- gamma-Cu3Sn in Fm-3m, cubic: DFT-r2SCAN (remark: elastically unstable) stiffness matrix element C11 124 GPa, stiffness matrix element C12 128 GPa, stiffness matrix element C44 67.7 GPa
- hexagonal Ti4GeC2As in P-6m2, hexagonal: DFT-r2SCAN stiffness matrix element C11 298 GPa, stiffness matrix element C12 94.8 GPa, stiffness matrix element C13 110 GPa, stiffness matrix element C33 320 GPa, stiffness matrix element C44 138 GPa
- monoclinic C12H9GdN2O8 in Cc, monoclinic: r2SCAN+rVV10 stiffness matrix element C11 40.3 GPa, stiffness matrix element C12 17.7 GPa, stiffness matrix element C13 19.8 GPa, stiffness matrix element C22 52.5 GPa, stiffness matrix element C23 22.9 GPa, stiffness matrix element C33 28.9 GPa
- monoclinic Na4MgSi2Se6 in C2, monoclinic: DFT-r2SCAN stiffness matrix element C46 2.6 GPa
- monoclinic lithium aluminum chromium oxide Li2AlCrO4 in P2/m, monoclinic: r2SCAN+U stiffness matrix element C11 405 GPa, stiffness matrix element C12 91.0 GPa, stiffness matrix element C13 40.8 GPa, stiffness matrix element C22 371 GPa, stiffness matrix element C23 44.9 GPa, stiffness matrix element C33 246 GPa
- C38H32As2 in C2: r2SCAN+rVV10 stiffness matrix element C11 18.9 GPa, stiffness matrix element C12 7.6 GPa, stiffness matrix element C13 8.6 GPa, stiffness matrix element C22 11.5 GPa, stiffness matrix element C23 9.8 GPa, stiffness matrix element C33 13.0 GPa
- triclinic C12H20N12Na2NiO18 in P-1, triclinic: r2SCAN+rVV10 stiffness matrix element C44 30.9 GPa, stiffness matrix element C55 18.1 GPa, stiffness matrix element C66 9.9 GPa, stiffness matrix element C14 0.4 GPa, stiffness matrix element C15 0.4 GPa, stiffness matrix element C16 1.7 GPa
- rhombohedral zinc chromium fluoride ZnCrF6 in R-3, rhombohedral: r2SCAN+U stiffness matrix element C11 60.8 GPa, stiffness matrix element C12 -4.7 GPa, stiffness matrix element C13 29.4 GPa, stiffness matrix element C33 102 GPa, stiffness matrix element C44 45.0 GPa, stiffness matrix element C14 -18.7 GPa